First-principles data

CrVMo2O6 (#146); r2SCAN+U; rms displacement of O along c at 298 K: 0.072 angstrom; rms vibrational amplitude of oxygen in a direction perpendicular to c at 298 K: 0.068 angstrom
TiTa3O6 (#148); r2SCAN+U; rms displacement of Ti along c at 298 K: 0.058 angstrom; rms vibrational amplitude of titanium in a direction perpendicular to c at 298 K: 0.061 angstrom; rms displacement of Ta along c at 298 K: 0.049 angstrom; rms vibrational amplitude of tantalum in a direction perpendicular to c at 298 K: 0.051 angstrom; rms displacement of O along c at 298 K: 0.073 angstrom; rms vibrational amplitude of oxygen in a direction perpendicular to c at 298 K: 0.071 angstrom